Computed values

rev-vdW-DF2 run on kesterite Cu₂ZnGeS₄ [No. 82], +3% biaxial strain parallel to (110) finished: volume = 19.8 Å³/atom
r2SCAN run on Rb [No. 139] finished: interband ε2 (3 eV) = 0.10, interband ε2 (5 eV) = 0.14
r2SCAN+U run on SrCuSi₄O₁₀ [No. 130] finished: quadrupole coupling size (Cu) = 42.8 MHz, highest NQR line (Cu) = 21.4 MHz, field gradient Vzz (Si) = -3.10 ×10²¹ V/m², field gradient's asymmetry (Si) = 0.29
GAM run on (100) AuAg₈ surface [No. 139], thickness t = 4.3 Å (remark: doubtful) finished: density of states within about 0.2 eV of the Fermi level = 0.285 states/eV per atom
r2SCAN run on HfSnO4 [I-4m2] finished: strongest infrared line = 539 cm-1, strongest infrared line's intensity = 3098 km/mol, total infrared intensity = 5442 km/mol, highest polar longitudinal frequency = 763 cm-1
r2SCAN+U run on CaFe3Si2O8(OH) [P21/c] finished: bulk over shear modulus = 2.09, longitudinal sound speed = 7.47 km/s, transverse sound speed = 4.04 km/s, mean sound speed = 4.51 km/s, Debye temperature = 612 K, minimum lattice thermal conductivity = 1.8 W/(m K)
r2SCAN + spin-orbit coupling run on Mg₃MnPd₁₂ [No. 123] finished: magnetic anisotropy constant = -0.11 MJ/m³, magnetic anisotropy energy = -0.17 meV per magnetic atom, spin magnetisation = 0.25 T
r2SCAN+rVV10 run on amorphous Ge18Se82 (remark: a learned potential made the glass; this method failed its lab check; its conductivities tend to be low) finished: Allen-Feldman thermal conductivity at 300 K = 0.132 W/(m K), thermal diffusivity at 300 K = 0.104 mm²/s
HSE06 run on C5H6O6U [P21/c], (011) surface, ending in half a plane of O over H, from the bulk band edges finished: surface ionization energy = 8.65 eV
r2SCAN run on Sr₂Au₂Al₃ [No. 12] finished: electrons per atom (filled shells, Au 5d) = 9.6, band centre from the Fermi level (filled shells, Au 5d) = -5.61 eV, electrons per atom (filled shells, Al 3p) = 2.7, band centre from the Fermi level (filled shells, Al 3p) = -2.98 eV
a dielectric-dependent hybrid + spin-orbit coupling run on interface of K₀.₅Ag₀.₅NbO₃ with bismuth scandate, strained to BiScO₃ (001) finished: hole barrier from the first layer into the second = -0.231 eV, theoretical first layer's gap = 2.71 eV, theoretical second layer's gap = 3.49 eV
HSE06 run on Na₂HgGeTe₄ [No. 121] finished: volume = 30.4 Å³/atom